Computed values

When an O vacancy in PtIn6Ge2O9 [Fm-3m] (4b site (0.5, 0.5, 0.5)) is calculated with r2SCAN with HSE06 band edges (remark: further charges may be stable), the zero-phonon transition energy for hole capture by the q = +1 defect is 1.67 eV, the Franck-Condon shift d_FC for capture of a hole by a center of charge +1 is 0.43 eV, the mean phonon energy of the q → q + 1 hole-capture transition with q = +1 is 61 meV, the lower bound on the Huang–Rhys factor S for hole capture in charge state +1 is 7.0, the classical activation energy for non-radiative capture of a hole by the defect with charge +1 is 0.89 eV and the luminescence peak if a centre of charge +1 captures a hole radiatively is 1.24 eV.
When LaHO [P4/nmm] is calculated with r2SCAN+rVV10, the shear modulus μ is 54 GPa and the E-modulus is 139 GPa.
When ordered Sb2AsTe0.5Se1.5 [Cm] is calculated with LDA (remark: doubtful: it includes the strain energy of another functional's geometry), the energy relative to the composition-weighted average of Sb2AsTe2 and Sb2AsSe2 in their C2/m forms is 12.27 meV per atom.
When holes in ordered Ba1.5Ca0.5GeO3 [P-3m1] is calculated with r2SCAN+SOC, the maximum S²σ/τ at room temperature is 4.4 ×10¹⁰ W/(m K² s), the maximum S²σ/τ at 600 K is 11 ×10¹⁰ W/(m K² s) and the maximum S²σ/τ at 900 K is 17 ×10¹⁰ W/(m K² s).
When an atomically thin sheet of ordered GeSe0.5Te0.5 [Pmc21] (layer count 2) is calculated with r2SCAN+rVV10, the cleaving energy is 0.5 J/m^2.
We ran r2SCAN on Y2Ni2Cu [C2/c] and found that its C_abs/V of a small sphere in water (400–700 nm) is 16 μm²/μm³ and its C_abs/V of a small sphere in water (700–1350 nm) is 5.1 μm²/μm³.
When C on As's site in BeCdSn2As4 [I-4] (in the growth that favours it most) is calculated with r2SCAN+rVV10 with HSE06 band edges, the defect formation energy ΔH_D,q (q = 0, E_F = E_V) is 2.85 eV and the defect formation energy ΔH_D,q (q = -1, E_F = E_V) is 2.87 eV.
When Li2TaNbSe4 [P-6m2] is calculated with r2SCAN, the magnitude of C_Q(Ta) is 612 MHz, the frequency of the uppermost Ta NQR line is 131 MHz, the Nb-site V_zz is -3.21 ×10²¹ V/m², the Nb-site field-gradient asymmetry parameter is 0.00, the magnitude of C_Q(Nb) is 24.8 MHz and the frequency of the uppermost Nb NQR line is 4.14 MHz.
We ran r2SCAN+rVV10 on Cs2LiMnS4 [Fddd] and found that its S-site V_zz is 8.41 ×10²¹ V/m², its S-site field-gradient asymmetry parameter is 0.03, its magnitude of C_Q(S) is 14.1 MHz and its frequency of the uppermost S NQR line is 7.06 MHz.
We ran HSE06+SOC on holes in BaAgScF6 [P-31c] (remark: The holes are so heavy that they may hop rather than move in bands, which the calculation assumes) and found that its S (900 K, doping 1e+18 cm⁻³) is 873 μV/K, its S (900 K, doping 1e+19 cm⁻³) is 674 μV/K, its S (900 K, doping 1e+20 cm⁻³) is 476 μV/K and its S (900 K, doping 1e+21 cm⁻³) is 274 μV/K.
When O on P's site in Zn2Si2As3P [C2] is calculated with r2SCAN with HSE06 band edges, the transition level (-1/+1) above E_v is 1.11 eV and the transition level (-1/+1) below E_c is 0.68 eV.
When Sr6HfO8 [Fm-3m] (at a temperature of 300 K) is calculated with r2SCAN, the size of cubic forces relative to harmonic forces in per cent for classical thermal motion is 16, the 4ph percentage of the scattering rate of heat-carrying modes is 5 and the percentage contribution of tunneling to thermal conductivity is 7.